Sr4RhTaO8(010) (space group Cmmm), top layer 2 O, then 2 Sr, from the bulk band edges by HSE06 => conduction band minimum below the vacuum level 0.31 eV
Ca4GeN4(001) (space group P2_1/c), top layer Ca, then N, from the bulk band edges by HSE06 => conduction band minimum below the vacuum level 0.13 eV
Ba3Se2Po(10-10) (space group P-3m1), 12.3 Å film by r2SCAN => conduction band minimum below the vacuum level 2.47 eV
Ag2GaAlSe4(101) (space group I-4), top layer Se, then Al, from the bulk band edges by HSE06 => conduction band minimum below the vacuum level 4.40 eV